Formula & Space group & Functional & Result \\
\hline
Ca3PdAu2Sn3 & P-62m & DFT-r2SCAN & states at the Fermi level per eV per atom of its element (Ca 3d) 0.56; states at the Fermi level per eV per atom of its element (Pd 4d) 0.26; states at the Fermi level per eV per atom of its element (Au 5d) 0.071; states at the Fermi level per eV per atom of its element (Sn 5s) 0.070; states at the Fermi level per eV per atom of its element (Sn 5p) 0.61 \\
Rb2HgZn3F12 & P2_1/m & DFT-HSE06 & theoretical gap of one spin 5.36 eV \\